First-principles data

formula  symmetry  functional  400–700 nm absorption cross section per volume of a sphere in water in the small-particle limit [μm²/μm³]  700–1350 nm absorption cross section per volume of a sphere in water in the small-particle limit [μm²/μm³]
TmRhAl  Pnma  r2SCAN  15  4.6
ScNbZn6  P4/mmm  r2SCAN  19  5.5